First-principles data

Compound	Space group	Functional	Remark	Result	measured
titanium diphosphide (TiP2)	Pnma	DFT-r2SCAN	-	isochoric molar heat capacity at 50 K 4.2 J/(mol K); isochoric molar heat capacity at 100 K 24.6 J/(mol K); isochoric molar heat capacity at 200 K 53.7 J/(mol K); isochoric molar heat capacity at 298 K 63.9 J/(mol K); isochoric molar heat capacity at 600 K 72.0 J/(mol K); isochoric molar heat capacity at 1000 K 73.8 J/(mol K)	-
LaRh2Sb	Pnma	DFT-r2SCAN	-	distance to the convex hull 5 meV atom⁻¹; cohesive energy Ec 5.20 eV atom⁻¹; N(EF) 0.49 per eV per atom; unrenormalized Sommerfeld coefficient γ0 4.60 mJ/(mol K²); density 9.18 g/cm3; formation energy with SOC -0.859 eV atom⁻¹	-
ZnNiDy	P-62m	PBEsol+DMFT at 600 K with a fixed double counting	4f levels left out	magnetic-ion contribution to the states at the poorer edge of the DMFT gap (0 if there is no gap or a wide band sets it) 0.00 %; electronic heat capacity coefficient by DMFT 5.64 mJ/(mol K²)	-
Zn22Co3	C2/m	DFT-r2SCAN	-	distance to the convex hull 3 meV atom⁻¹; cohesive energy Ec 1.92 eV atom⁻¹; N(EF) 0.35 per eV per atom; unrenormalized Sommerfeld coefficient γ0 20.5 mJ/(mol K²); density 7.88 g/cm3	-
SnRhNb	F-43m	DFT-r2SCAN	-	S_vib at 50 K 6.9 J/(mol K); S_vib at 100 K 28.5 J/(mol K); S_vib at 200 K 67.8 J/(mol K); S_vib at 298 K 95.1 J/(mol K); S_vib at 600 K 145.5 J/(mol K); S_vib at 1000 K 183.6 J/(mol K)	-
L21 VFe2Si	-	DFT-r2SCAN	-	specific heat (300 K) 0.468 kJ/(kg K); Cel 1.2 J/(mol K)	-
Co3Fe	Pm-3m	DFT-r2SCAN	-	distance to the convex hull 97 meV atom⁻¹; cohesive energy Ec 4.72 eV atom⁻¹; N(EF) 0.54 per eV per atom; unrenormalized Sommerfeld coefficient γ0 5.04 mJ/(mol K²); density 8.73 g/cm3	-
SnIn3Au10Co2	Cm	PBEsol+DMFT	-	electronic specific-heat coefficient γ 51.44 mJ/(mol K²)	-
NiV6Sb	Pm-3	DFT-r2SCAN	-	distance to the convex hull 99 meV atom⁻¹; cohesive energy Ec 4.53 eV atom⁻¹; N(EF) 0.81 per eV per atom; unrenormalized Sommerfeld coefficient γ0 15.20 mJ/(mol K²); density 7.32 g/cm3; formation energy with SOC -0.124 eV atom⁻¹	-
Ca2Mg3Au2Ga	Cm	DFT-r2SCAN	-	distance to the convex hull 52 meV atom⁻¹; cohesive energy Ec 2.93 eV atom⁻¹; N(EF) 0.47 per eV per atom; unrenormalized Sommerfeld coefficient γ0 8.96 mJ/(mol K²); density 5.64 g/cm3; formation energy with SOC -0.571 eV atom⁻¹	-
Zn5Hf	P-62m	DFT-r2SCAN	-	distance to the convex hull 87 meV atom⁻¹; cohesive energy Ec 2.39 eV atom⁻¹; N(EF) 0.32 per eV per atom; unrenormalized Sommerfeld coefficient γ0 4.56 mJ/(mol K²); density 9.22 g/cm3; formation energy with SOC -0.102 eV atom⁻¹	-
Ag3CoLa2Si4	C222	PBEsol+DMFT	not the ground state	electronic specific-heat coefficient γ 41.18 mJ/(mol K²)	-
TiPdGe	P-62m	DFT-r2SCAN	-	isochoric molar heat capacity at 50 K 19.2 J/(mol K); isochoric molar heat capacity at 100 K 45.6 J/(mol K); isochoric molar heat capacity at 200 K 65.1 J/(mol K); isochoric molar heat capacity at 298 K 70.2 J/(mol K); isochoric molar heat capacity at 600 K 73.5 J/(mol K); isochoric molar heat capacity at 1000 K 74.4 J/(mol K)	-
AuVTi2	Ama2	PBEsol+DMFT	-	electronic specific-heat coefficient γ 12.548 mJ/(mol K²)	-
Mg2BaSi2O7	C2/c	DFT-r2SCAN	-	isochoric molar heat capacity at 50 K 35 J/(mol K); isochoric molar heat capacity at 100 K 83 J/(mol K); isochoric molar heat capacity at 200 K 157 J/(mol K); isochoric molar heat capacity at 298 K 204 J/(mol K); isochoric molar heat capacity at 600 K 265 J/(mol K); isochoric molar heat capacity at 1000 K 286 J/(mol K)	-
tungsten digermanide (WGe2)	Pnma	DFT-r2SCAN	-	S_vib at 50 K 4.8 J/(mol K); S_vib at 100 K 24.0 J/(mol K); S_vib at 200 K 61.8 J/(mol K); S_vib at 298 K 88.5 J/(mol K); S_vib at 600 K 138.6 J/(mol K); S_vib at 1000 K 176.4 J/(mol K)	-
ZnSrSi	P63/mmc	DFT-r2SCAN	-	distance to the convex hull 13 meV atom⁻¹; cohesive energy Ec 3.15 eV atom⁻¹; N(EF) 0.26 per eV per atom; unrenormalized Sommerfeld coefficient γ0 1.86 mJ/(mol K²); density 4.19 g/cm3	ZnSrSi (Ni2In type, P63/mmc): density 4.13 g/cm³ (direct density measurement)
In2CoLa8	C2/m	DFT-r2SCAN	-	distance to the convex hull 23 meV atom⁻¹; cohesive energy Ec 4.01 eV atom⁻¹; N(EF) 0.91 per eV per atom; unrenormalized Sommerfeld coefficient γ0 23.6 mJ/(mol K²); density 6.77 g/cm3	-
Pd2La2Ge	Immm	DFT-r2SCAN	-	distance to the convex hull 38 meV atom⁻¹; cohesive energy Ec 4.90 eV atom⁻¹; N(EF) 0.26 per eV per atom; unrenormalized Sommerfeld coefficient γ0 3.10 mJ/(mol K²); density 8.23 g/cm3	-
FeMnSbO6	P42nm	r2SCAN+U	-	S_vib at 50 K 3.6 J/(mol K); S_vib at 100 K 23.4 J/(mol K); S_vib at 200 K 81.9 J/(mol K); S_vib at 298 K 138.6 J/(mol K); S_vib at 600 K 269.1 J/(mol K); S_vib at 1000 K 377.1 J/(mol K)	-
CdHgCs2F6	Fm-3m	r2SCAN, quasi-harmonic to first order, at constant pressure, with the electrons' part, if any	-	r2SCAN isobaric heat capacity at 300 K 237 J/(mol K)	-
BaSrPdF6	Aea2	DFT-r2SCAN	-	isochoric molar heat capacity at 50 K 53.1 J/(mol K); isochoric molar heat capacity at 100 K 117.0 J/(mol K); isochoric molar heat capacity at 200 K 177.3 J/(mol K); isochoric molar heat capacity at 298 K 199.8 J/(mol K); isochoric molar heat capacity at 600 K 217.8 J/(mol K); isochoric molar heat capacity at 1000 K 222.3 J/(mol K)	-
InIrTi4	C2/m	DFT-r2SCAN	-	distance to the convex hull 66 meV atom⁻¹; cohesive energy Ec 5.15 eV atom⁻¹; N(EF) 0.61 per eV per atom; unrenormalized Sommerfeld coefficient γ0 8.58 mJ/(mol K²); density 8.23 g/cm3; formation energy with SOC -0.439 eV atom⁻¹	-
MnCoTlSe3	P21/m	DFT-r2SCAN	-	distance to the convex hull 46 meV atom⁻¹; cohesive energy Ec 3.47 eV atom⁻¹; N(EF) 0.16 per eV per atom; unrenormalized Sommerfeld coefficient γ0 2.22 mJ/(mol K²); density 6.10 g/cm3; formation energy with SOC -0.506 eV atom⁻¹	-